{"formula": "pseudobrookite MgTi2O5", "case": "(001) facet, outermost layer half a plane of MgO, subsurface O", "xc": "r2SCAN meta-GGA", "scalar surface stress ½ Tr f (positive if tensile) [N/m]": 0.3}
{"formula": "NpI3", "sg": "Cmcm, orthorhombic", "case": "(041) facet, outermost layer I, subsurface I, I, Np and I", "xc": "r²SCAN+rVV10", "scalar surface stress ½ Tr f (positive if tensile) [N/m]": 0.2}
{"formula": "Sc2Se3", "sg": "C2/m, monoclinic", "case": "(10-1) facet, outermost layer Sc2Se3, subsurface Sc2Se3", "xc": "r2SCAN meta-GGA", "scalar surface stress ½ Tr f (positive if tensile) [N/m]": 0.9}
{"formula": "Pd13B2", "sg": "P-1, triclinic", "case": "(131) facet, outermost layer Pd13B2, subsurface Pd13B2", "xc": "r2SCAN meta-GGA", "scalar surface stress ½ Tr f (positive if tensile) [N/m]": 2.4}